Simulation summary

Crystal; Space group; Functional; Calculated smallest direct gap [eV]; experiment
tetragonal BiOBr; P4/nmm; DSH; 3.796; smallest direct gap = 3.0 eV (293 K, optical absorption)